Computed values

When Zr₃W₃C₅ (Cm, #8) is calculated with PBEsol, the unit cell volume (22 atoms) is 268.9 Å³.
We ran optB86b-vdW on YAu₃ (Pmmn, #59) and found that its volume of the unit cell is 157.4 Å³, its number of formula units Z is 2 and its volume per atom is 19.68 Å³.
When La₂AlRhO₆ (P2₁/c, #14) is calculated with r2SCAN, the conventional cell volume is 234.0 Å³, the number of formula units Z is 2 and the volume per atom is 11.70 Å³.
We ran r2SCAN on In₂Ga₃ (R3̄m, #166) and found that its unit cell volume (hexagonal axes) is 644.7 Å³, its number of formula units Z is 6 and its volume per atom is 21.49 Å³.
We ran PBE on Cd₂STe (Cm, #8) and found that its unit-cell volume (16 atoms) is 495.5 Å³ and its volume per atom is 30.97 Å³.
When TiGeTe₃ (R3m, #160) is calculated with r²SCAN+D4, the unit cell volume (hexagonal axes, 15 atoms) is 420.5 Å³.
When CsAuSe (Cmcm) is calculated with PBEsol, the unit-cell volume (12 atoms) is 424.3 Å³.
We ran SevenNet-l3i5 (machine-learned potential) on PtCuAl4 (P4/mmm) and found that its unit cell volume is 104.2 Å³, its number of atoms in the cell is 6 and its volume per atom is 17.37 Å³.
We ran LDA on Rb₂KRhF₆ (Fm3̄m, #225) and found that its unit cell volume (Z = 4) is 649.1 Å³.
When BaSc8Sn2Te8 (Cmcm) is calculated with r2SCAN, the conventional cell volume (76 atoms) is 2134 Å³ and the volume per atom is 28.08 Å³.
When Re4Si7 (Cm) is calculated with MS2, the volume of the unit cell (Z = 4) is 597.5 Å³ and the volume per atom is 13.58 Å³.
We ran PBEsol on Y₄PdAg₂Ga (R3̄m, #166) and found that its conventional cell volume (hexagonal axes, 24 atoms) is 532.2 Å³.
When Te₂Cl (C2/m, #12) is calculated with HSEsol, the cell volume V (24 atoms) is 762.7 Å³ and the volume per atom is 31.78 Å³.
When Ru4SiGe (P-6m2) is calculated with PBE, the cell volume is 83.07 Å³ and the number of atoms in the cell is 6.
We ran r²SCAN+rVV10 on Tl₅BrF₄ (P4, #75) and found that its cell volume V (Z = 1) is 227.3 Å³.
We ran r²SCAN+rVV10 on C12H18FeO6Sn (P-1) and found that its unit cell volume is 778.2 Å³ and its number of formula units Z is 2.
We ran SevenNet-l3i5 (machine-learned potential) on Al4NAs2Bi (I-4) and found that its volume of the unit cell (16 atoms) is 337.1 Å³ and its volume per atom is 21.07 Å³.
We ran PBE+D3 on MgTe (Fm3̄m, #225) and found that its cell volume is 208.1 Å³, its number of formula units Z is 4 and its volume per atom is 26.02 Å³.
When InGa₂P₂As (P3m1, #156) is calculated with PBE, the cell volume V is 142.0 Å³ and the number of formula units Z is 1.
We ran LDA on YFeC₂ (Cc, #9) and found that its volume of the conventional unit cell (Z = 4) is 183.4 Å³.
We ran PET-OMat-S (machine-learned potential) on Mn₃Fe₆Si₂Ge (Immm, #71) and found that its cell volume (24 atoms) is 265.6 Å³.
We ran HSE06+D3(BJ) on C₄H₉Cl₂F₃O₃PSSb (P2₁/c, #14) (remark: doubtful: the cell isn't fully relaxed) and found that its unit cell volume (Z = 4) is 1293 Å³ and its volume per atom is 13.47 Å³.
When Fe₆AlSi₅ (Immm, #71) is calculated with PET-OMat-S (machine-learned potential), the conventional cell volume is 254.7 Å³ and the number of atoms in the cell is 24.
We ran LDA on VMo₅ (Cmmm, #65) and found that its unit cell volume (12 atoms) is 176.1 Å³.